Computed values

ordered Mg₀.₇₅Zn₀.₂₅Se (P-43m) was studied in PET-OMAD-S (machine-learned potential), where its isotropically averaged linear thermal expansion coefficient (TEC) at 300 K equals 5.416 10⁻⁶/K, its Grüneisen constant γ at 300 K equals 0.523, its Cp at 300 K equals 46.54 J/(mol K) and its standard entropy at 298.15 K equals 69.62 J/(mol K).

Within PBEsol, the calcium cadmium antimonide CaCd₂Sb₂ (P-3m1) is found to have a standard entropy at 298.15 K of 226.10 J/(mol K).

intermetallic TiW₃ (Fm-3m) was studied in r²SCAN, quasi-harmonic to first order, at constant pressure, where its r2SCAN isobaric heat capacity at 300 K equals 96.0 J/(mol K).

CaAl2Si2-type BaCd₂As₂ was studied in PBEsol, where its standard entropy at 298.15 K equals 214.25 J/(mol K).

Within PBEsol, chalcopyrite lithium indium ditelluride (LiInTe2) (I-42d) is found to have a lowest optical phonon frequency at Γ (imaginary shown as negative) of 38.30 1/cm, an isotropically averaged linear thermal expansion coefficient (TEC) at 300 K of 7.705 10⁻⁶/K, a Grüneisen constant γ at 300 K of 0.498, a Cp at 300 K of 94.04 J/(mol K) and a standard entropy at 298.15 K of 165.64 J/(mol K).

Within r²SCAN, quasi-harmonic to first order, at constant pressure, intermetallic Os₂TiAl (Fm-3m) is found to have a r2SCAN isobaric heat capacity at 300 K of 92.8 J/(mol K).

Within PET-OMAD-S (machine-learned potential), Heusler HfNi₂Al is found to have a lowest optical phonon frequency at Γ (imaginary shown as negative) of 116.8 1/cm, an isotropically averaged linear thermal expansion coefficient (TEC) at 300 K of 11.73 10⁻⁶/K, a Grüneisen constant γ at 300 K of 1.965, a Cp at 300 K of 95.52 J/(mol K) and a standard entropy at 298.15 K of 136.04 J/(mol K).

Y₂ScB₄N (P6₃/mmc) was studied in r²SCAN, harmonic, at constant volume, where its harmonic vibrational heat capacity at 298 K calculated with r2SCAN equals 144.0 J/(mol K).

Within PET-MAD, harmonic, on a structure that the potential relaxed and DFT didn't, the calcium cadmium germanide CaCd₂Ge₂ (I4/mmm) (element: Ca) is found to have a MLIP ratio of the top to the bottom of the first phonon gap (1 if gapless) of 1.32, a zero-point energy from a machine-learned potential of 20.7 meV/atom, a S_vib (298 K, MLIP) of 220.5 J/(mol K), a Ca-projected average phonon frequency ⟨ω⟩ (ML potential) of 109 1/cm, an average Ca force constant (MLIP) of 29 N/m and a single-axis rms vibrational amplitude of calcium at 0 K with a machine learning interatomic potential of 0.0644 Å.

Ti2AlC MAX phase (P63/mmc) (temperature: 300) was studied in self-consistent phonons (a learned potential corrected by PBEsol, on DFT's structure as the potential relaxed it when warm), where its vibrational entropy at 300 K (SCPH, PBEsol-corrected ML potential) equals 72.0 J/(mol K) and its temperature above which SCPH gives no imaginary phonon modes (PBEsol-corrected potential) equals 0.0 K.

hexagonal La2O2S (P-3m1) was studied in PBEsol, where its standard entropy at 298.15 K equals 131.80 J/(mol K).

Within a learned potential, harmonic, on a structure that the potential relaxed and DFT didn't, the calcium rhodium silicide CaRhSi₂ (Cmcm) (element: Rh) is found to have a MLIP ratio of the top to the bottom of the first phonon gap (1 if gapless) of 1.09, a zero-point energy from a machine-learned potential of 40.9 meV/atom, a S_vib (298 K, MLIP) of 112.4 J/(mol K), a Rh-projected average phonon frequency ⟨ω⟩ (ML potential) of 150 1/cm and a single-axis rms vibrational amplitude of rhodium at 298 K with a machine learning interatomic potential of 0.093 Å.